According to r2SCAN, L21 Ni₂TiGa has a total magnetic moment per formula unit of 0.00 μB.
According to r2SCAN, HgHfSe₂ (R-3m, no. 166) has a total magnetic moment per formula unit of 0.00 μB.
According to r2SCAN, FePdPt₂ (P4/mmm, no. 123) (remark: other calculations of this phase find no net moment) has a total magnetic moment per formula unit of 4.69 μB.
At the r2SCAN level, HfTiC₂ (R-3m, no. 166) shows a total magnetic moment per formula unit of 0.00 μB.
According to r2SCAN, Hf6Sn2O (P4/mnc) has a total magnetic moment per formula unit of 0.00 μB.
According to r2SCAN, Lu₂Fe₃Ga (P6₃/mmc, no. 194) has a total magnetic moment per formula unit of 0.00 μB.
At the r2SCAN level, Sr₂Pd₃Sb₂As (Immm, no. 71) shows a total magnetic moment per formula unit of 0.00 μB.
At the r2SCAN+U level, CoSc7I12 (R-3) shows a total magnetic moment per formula unit of 0.00 μB.
At the PBEsol level, Mn₅Co₄Pd (P4/mmm, no. 123) (remark: another spin order may be lower) shows a total magnetic moment per formula unit of 20.92 μB.
At the r2SCAN level, Ca₂NI (P6₃/mmc, no. 194) shows a total magnetic moment per formula unit of 0.00 μB.
According to vdW-DF-cx, CsRbS (F-43m, no. 216) has a total magnetic moment per formula unit of 0.00 μB.
At the r2SCAN level, ZrTi₃VN₅ (I4mm, no. 107) (remark: another spin order may be lower) shows a total magnetic moment per formula unit of 1.67 μB.
At the r2SCAN level, triiron silicide (Fe₃Si) (P6₃/mmc, no. 194) shows a total magnetic moment per formula unit of 7.15 μB.
According to r2SCAN, ThNbC₂ (Pnma, no. 62) has a total magnetic moment per formula unit of 0.00 μB.
At the r2SCAN+rVV10 level, NaHgVO4 (Cmcm) shows a total magnetic moment per formula unit of 0.00 μB.
According to r2SCAN, FeRh₆Al₃ (P2₁/m, no. 11) (remark: the magnetic order is undecided) has a total magnetic moment per formula unit of 0.00 μB.
At the r2SCAN+D4 level, mercury difluoride (HgF₂) (P6₃mc, no. 186) shows a total magnetic moment per formula unit of 0.00 μB.
At the r2SCAN level, TaRh₆Zn₅ (Cmmm, no. 65) shows a total magnetic moment per formula unit of 0.00 μB.
According to revPBE, Mn2AlB2 MAB phase (Cmmm) (remark: other calculations of this phase find no net moment) has a total magnetic moment per formula unit of 0.82 μB.
According to r2SCAN+rVV10, KVAs (P4/nmm) (remark: the magnetic order is undecided) has a total magnetic moment per formula unit of 3.0 μB.
According to r2SCAN+rVV10, HfTiF8 (C2/c) has a total magnetic moment per formula unit of 0.00 μB.
At the HSE06 level, mercury(I) tungstate (Hg₂WO₄) (C2/c, no. 15) shows a total magnetic moment per formula unit of 0.00 μB.
According to rev-vdW-DF2, IrAsO₂F₆ (Cmmm, no. 65) (remark: another spin order may be lower) has a total magnetic moment per formula unit of 2.0 μB.
According to r2SCAN+rVV10, Bi₂Sb₂Te₃Se₃ (R3m, no. 160) has a total magnetic moment per formula unit of 0.00 μB.